Calculated properties

crystal & space group & case & functional & remark & result \\
\hline
Rb2Hg(SeO3)2 & R-3m, rhombohedral & - & r2SCAN & - & basal-plane hole effective mass 7.4 mₑ; c-axis hole mass m_h,c 13 mₑ \\
SrPd3AgAu & P-6m2 & - & r2SCAN & - & absolute value of the nuclear quadrupole coupling constant of palladium 102 MHz; highest ν_NQR(Pd) 28.5 MHz; electric field gradient V_zz at Ag -12.6 ×10²¹ V/m²; quadrupole asymmetry parameter for silver 0.00 \\
Rb5AuPoO2 & P4/mmm & - & r2SCAN shifted to the HSE06 gap + spin-orbit coupling & - & ordinary-ray index of refraction at a wavelength of 589 nm 1.96; refractive index n in the crystallographic c direction at λ = 589 nm 2.13 \\
Rh2Ni3 & Immm, orthorhombic & -0.75% biaxial strain in the (001) plane & PBEsol & doubtful & net spin moment 0.2 Bohr magnetons per atom \\
Ba2NiSeO6 & R-3m, rhombohedral & - & r2SCAN+U & - & calculated density 6.35 g/cc; energy above the convex hull of competing phases 63 meV/atom \\
CoNi2Ir & Pmm2, orthorhombic & - & r2SCAN & - & calculated electronic band gap 0.0 eV \\
Sc6TiS8 & Fm-3m, cubic & - & r2SCAN & - & 11 component of the elastic stiffness tensor in Voigt notation 227 GPa; 12 component of the elastic stiffness tensor in Voigt notation 30.5 GPa; 44 component of the elastic stiffness tensor in Voigt notation 41.6 GPa \\
Hf3TiTe8 & R-3m, rhombohedral & - & HSE06 & - & calculated electronic band gap 0.0 eV \\
CaMnCoP2 & I-4m2, tetragonal & - & r2SCAN & - & elastic shear modulus 39.1 GPa; Young modulus 96.9 GPa; transverse contraction ratio 0.24; calculated density 4.44 g/cc; bulk modulus −V(∂P/∂V) 55.1 GPa; universal anisotropy factor A_U 1.5 \\
CeGdCu2O2Te2 & P4mm, tetragonal & - & r2SCAN & - & electron occupation of the 4f subshell per gadolinium atom 7.1; occupied Gd 4f band center relative to the valence band maximum -5.81 eV; electron occupation of the 3d subshell per copper atom 9.8; occupied Cu 3d band center relative to the valence band maximum -2.95 eV; electron occupation of the 2p subshell per oxygen atom 4.8; occupied O 2p band center relative to the valence band maximum -4.86 eV \\
MoWN & Pmmn, orthorhombic & - & HSE06 & - & calculated electronic band gap 0.0 eV \\
Ra2MnCmO6 & Fm-3m, cubic & - & HSE06 & - & calculated E_g (one spin channel) 4.76 eV \\
Zr10C9 & C2/c, monoclinic & - & r2SCAN & - & energy width of the hyperbolic regime 0.00 eV; CIE 1976 a,b chroma 3; CIE 1976 lightness (L*) 71.8; red–green coordinate a* 0.00; CIELAB b* 3; minimum plasma frequency over polarization directions 2.05 eV \\
Sr4PbPt4O11 & P-1 & - & r2SCAN & - & 44 component of the elastic stiffness tensor in Voigt notation 44.1 GPa; 55 component of the elastic stiffness tensor in Voigt notation 41.3 GPa; 66 component of the elastic stiffness tensor in Voigt notation 39.8 GPa; 14 component of the elastic stiffness tensor in Voigt notation -1.4 GPa; 15 component of the elastic stiffness tensor in Voigt notation -4.2 GPa; 16 component of the elastic stiffness tensor in Voigt notation -2.4 GPa \\
In3BSb4 & P4/mmm & - & PBEsol & - & V/N 26 Å³/atom \\
HfFe4Ga & F-43m, cubic & - & r2SCAN & - & L* (CIELAB colour) 79; a* 1; yellowness (b*) 4; CIELAB chroma C* 4 \\
TaNi2Cu & I-4m2 & on the lattice of ZrNi2Cu & HSE06 & - & calculated electronic band gap 0.0 eV \\
Cd4HgS3Te2 & R3m & +2.25% shear strain between [11-20] and [1-100] & PET-OMat-S (machine-learned potential) & - & wavenumber of the lowest-lying optical phonon at the Brillouin zone centre (negative if imaginary) 19.22 1/cm \\
In7AlP8 & F-43m, cubic & - & HSE06 & - & ε_∞ 8.78; real part of the refractive index 2.96; birefringence magnitude 0.000; normal-incidence reflectivity from ε_∞ 0.245; clamped-ion polarisability 68.3 Å³ per formula unit \\
CuS2 & Pa-3 & - & r2SCAN+rVV10 & - & partial DOS of Cu 3d states at E_F per eV and Cu atom 0.46; partial DOS of S 3p states at E_F per eV and S atom 0.45 \\
Ir2VIn & P4/mmm, tetragonal & - & r2SCAN & - & largest sphere-integrated spin magnetisation 0.76 Bohr magnetons \\
C20H13NO2 & P21, monoclinic & - & r2SCAN+rVV10 & - & CBM effective mass 4.40 mₑ \\
Ba6Au3F & Cmc21, orthorhombic & - & r2SCAN & - & plasma frequency 1.43 eV; r.m.s. Fermi speed 1.79 ×10⁵ m/s; electrical resistivity times electron MFP 46.3 ×10⁻¹⁶ Ω m²; lowest free-carrier plasma energy 1.32 eV; max. plasma freq. 1.60 eV; ρ_0λ along the best axis 37.7 ×10⁻¹⁶ Ω m² \\
tetragonal Nb5Te4(110)/orthorhombic GeSe(100) junction & - & - & r2SCAN+rVV10 & this method failed a lab check: work of separation & work of separation 0.404 J m-2 \\
Sr2Ru5Ga9 & I4/mmm, tetragonal & - & r2SCAN & - & ratio of absorption cross-section to particle volume for a small sphere suspended in water at wavelengths of 400 to 700 nm 14 μm²/μm³; ratio of absorption cross-section to particle volume for a small sphere suspended in water at wavelengths of 700 to 1350 nm 4.2 μm²/μm³ \\
Na5Hf2F13 & C2/m, monoclinic & fluorine self-interstitial (F(i)) & r2SCAN with HSE06 band edges & further charges may be stable & ZPL position for electron capture by a center of charge 0 5.50 eV; Franck–Condon shift for electron capture at charge 0 2.56 eV; mean energy of the phonons coupled to electron capture by a center of charge 0 35 meV; lower-bound estimate of the Huang–Rhys parameter S for electron trapping in charge state 0 72.9; classical barrier for electron capture by multiphonon emission at a center of charge 0 0.84 eV; vertical emission energy for radiative electron capture by the 0 state 2.94 eV \\
LaSe/InGaP2(110) Schottky junction & - & - & r2SCAN & - & γ_int 0.28 J m-2 \\
ZrScRh10 & C2/m, monoclinic & - & MACE-MPA-0 (machine-learned potential) & - & VRH shear modulus G 106.5 GPa; VRH Young's modulus 273.9 GPa; highest zone-center phonon frequency of the computed cell 224.0 1/cm; mixing energy relative to ZrRh5 and ScRh5 in the Cmmm structure 1.801 meV/atom; Poisson's ratio (Hill) 0.286; polycrystalline longitudinal sound velocity 5.744 km/s \\
AgTaO3 (silver tantalate) & Pnma, orthorhombic & at 300 K & r2SCAN & - & median mean free path Λ of thermal energy carriers 3.1 nm; median v_g (heat carriers) 3.0 km/s; median lifetime of heat-carrying phonons 1.0 ps \\
chalcopyrite copper gallium ditelluride & - & palladium at the gallium position (PdGa), 1 in 10 & PBEsol & - & substitution energy E_sub 0.9 eV \\
La4Ir3 & R-3m & - & r2SCAN & - & absorptive part ε_2 of the interband dielectric function averaged from 800 to 2500 nm 26 \\
Zn3SnSi2O8 & C2/m, monoclinic & - & PBEsol+U & - & calculated electronic band gap 2.2 eV \\